Calculated properties

Within r²SCAN+rVV10, cesium indium phosphide (CsInP) in C2/m, No. 12 is found to have a conduction-band effective mass of 0.39 m0.

Within SOGGA, Fr2Li3I4Br in C2/m is found to have a conduction-band effective mass of 0.28 m0.

Mg4Zn3O7 in R3m was studied in r²SCAN, where its conduction-band effective mass equals 0.37 m0.

Within SCAN+rVV10, yttrium silver selenide (YAgSe2) in P3m1, No. 156 (remark: doubtful) is found to have a conduction-band effective mass of 0.84 m0.

Ag3OF in P21/c was studied in r²SCAN, where its conduction-band effective mass equals 1.10 m0.

Mg3Be3Se5Te in P3m1 was studied in HSE06 (remark: doubtful), where its conduction-band effective mass equals 0.38 m0.

Within MS1, Pb4SSe2Te in R3m (remark: doubtful) is found to have a conduction-band effective mass of 0.14 m0.

Within r²SCAN+rVV10, C12H23PSe in P-1, No. 2 is found to have a conduction-band effective mass of 1.90 m0.